First-principles data

We ran r2SCAN meta-GGA on La15GdO24 (space group C2) (at 300 K) and found that its median phonon MFP for thermal transport is 92 nm, its median speed of heat-carrying phonons is 2.6 km/s and its median lifetime of the phonons responsible for heat conduction is 24 ps. When Nb3Al2C (space group P4132) (at 300 K) is calculated with r2SCAN meta-GGA, the median phonon MFP for thermal transport is 62 nm, the median speed of heat-carrying phonons is 4.0 km/s and the median lifetime of the phonons responsible for heat conduction is 17 ps. We ran r²SCAN+U+rVV10 on CrRhBr6 (space group C2, No. 5) (for T = 600 K) and found that its median phonon MFP for thermal transport is 16 nm, its median speed of heat-carrying phonons is 1.8 km/s and its median lifetime of the phonons responsible for heat conduction is 8.0 ps. When Cd2TeS (space group I-42d, No. 122) (for T = 300 K) is calculated with r²SCAN+rVV10, the median phonon MFP for thermal transport is 150 nm, the median speed of heat-carrying phonons is 1.8 km/s and the median lifetime of the phonons responsible for heat conduction is 83 ps. We ran r2SCAN meta-GGA on CrO(SeO4) (space group P-1, No. 2) (for T = 600 K) and found that its median phonon MFP for thermal transport is 3.0 nm, its median speed of heat-carrying phonons is 3.2 km/s and its median lifetime of the phonons responsible for heat conduction is 1.1 ps. We ran r2SCAN meta-GGA on SrTiTeO6 (space group P-31c) (at 300 K) and found that its median phonon MFP for thermal transport is 26 nm, its median speed of heat-carrying phonons is 2.9 km/s and its median lifetime of the phonons responsible for heat conduction is 9.6 ps. We ran r²SCAN+U on BiCrSbO6 (space group P4_2nm, No. 102) (for T = 600 K) and found that its median phonon MFP for thermal transport is 20 nm, its median speed of heat-carrying phonons is 2.8 km/s and its median lifetime of the phonons responsible for heat conduction is 6.6 ps. When Ta3AlC2 MAX phase (for T = 300 K) is calculated with r2SCAN meta-GGA, the median phonon MFP for thermal transport is 100 nm, the median speed of heat-carrying phonons is 2.2 km/s and the median lifetime of the phonons responsible for heat conduction is 50 ps. When Zr2Ni2AlBi (space group I-42d, No. 122) (for T = 600 K) is calculated with r2SCAN meta-GGA, the median phonon MFP for thermal transport is 33 nm, the median speed of heat-carrying phonons is 2.8 km/s and the median lifetime of the phonons responsible for heat conduction is 11 ps. We ran r2SCAN meta-GGA on Ba4YbRu3O12 (space group Cm) (at 300 K) and found that its median phonon MFP for thermal transport is 14 nm, its median speed of heat-carrying phonons is 2.3 km/s and its median lifetime of the phonons responsible for heat conduction is 6.0 ps. When BiCrWO6 (space group P4_2nm, No. 102) (for T = 600 K) is calculated with r²SCAN+U, the median phonon MFP for thermal transport is 3.9 nm, the median speed of heat-carrying phonons is 2.3 km/s and the median lifetime of the phonons responsible for heat conduction is 1.7 ps. When InGa2N3 (space group Cmc2_1, No. 36) (for T = 300 K) is calculated with r2SCAN meta-GGA, the median phonon MFP for thermal transport is 440 nm, the median speed of heat-carrying phonons is 3.4 km/s and the median lifetime of the phonons responsible for heat conduction is 95 ps. When Sr2DyNbO6 (space group P21/c) (at 300 K) is calculated with r2SCAN meta-GGA, the median phonon MFP for thermal transport is 20 nm, the median speed of heat-carrying phonons is 2.7 km/s and the median lifetime of the phonons responsible for heat conduction is 6.2 ps. When NiNb2O6 (space group P321) (at 600 K) is calculated with r²SCAN+U, the median phonon MFP for thermal transport is 14 nm, the median speed of heat-carrying phonons is 3.4 km/s and the median lifetime of the phonons responsible for heat conduction is 3.7 ps. When CaNb2O3(PO4)2 (space group C2/c, No. 15) (for T = 300 K) is calculated with r2SCAN meta-GGA, the median phonon MFP for thermal transport is 14 nm, the median speed of heat-carrying phonons is 3.2 km/s and the median lifetime of the phonons responsible for heat conduction is 4.2 ps. We ran r2SCAN meta-GGA on Ca6VN5 (space group P6_3/mcm, No. 193) (for T = 300 K) and found that its median phonon MFP for thermal transport is 9.1 nm, its median speed of heat-carrying phonons is 3.6 km/s and its median lifetime of the phonons responsible for heat conduction is 2.2 ps. We ran r2SCAN meta-GGA on HgZnS2 (space group Cm, No. 8) (for T = 300 K) and found that its median phonon MFP for thermal transport is 10 nm, its median speed of heat-carrying phonons is 1.8 km/s and its median lifetime of the phonons responsible for heat conduction is 5.9 ps. When ZrSnO4 (space group Cmmm) (at 600 K) is calculated with r2SCAN meta-GGA, the median phonon MFP for thermal transport is 25 nm, the median speed of heat-carrying phonons is 4.0 km/s and the median lifetime of the phonons responsible for heat conduction is 6.0 ps. When Ta3Ge (space group I-4) (at 600 K) is calculated with r2SCAN meta-GGA, the median phonon MFP for thermal transport is 29 nm, the median speed of heat-carrying phonons is 2.2 km/s and the median lifetime of the phonons responsible for heat conduction is 11 ps. We ran r2SCAN meta-GGA on Ag2CuAsS4 (space group I-4, No. 82) (for T = 300 K) and found that its median phonon MFP for thermal transport is 2.4 nm, its median speed of heat-carrying phonons is 1.4 km/s and its median lifetime of the phonons responsible for heat conduction is 2.3 ps. We ran r²SCAN+U on CoB2O4 (space group C2/c, No. 15) (for T = 600 K) and found that its median phonon MFP for thermal transport is 7.7 nm, its median speed of heat-carrying phonons is 4.2 km/s and its median lifetime of the phonons responsible for heat conduction is 2.0 ps. When NdBi2O4I (space group P4/mmm, No. 123) (for T = 600 K) is calculated with r2SCAN meta-GGA, the median phonon MFP for thermal transport is 7.5 nm, the median speed of heat-carrying phonons is 2.0 km/s and the median lifetime of the phonons responsible for heat conduction is 4.6 ps. We ran r²SCAN+rVV10 on AgInSnSe4 (space group Imma, No. 74) (for T = 300 K) and found that its median phonon MFP for thermal transport is 61 nm, its median speed of heat-carrying phonons is 1.9 km/s and its median lifetime of the phonons responsible for heat conduction is 27 ps. When half-Heusler YNiBi (for T = 300 K) is calculated with r2SCAN meta-GGA, the median phonon MFP for thermal transport is 33 nm, the median speed of heat-carrying phonons is 2.2 km/s and the median lifetime of the phonons responsible for heat conduction is 14 ps.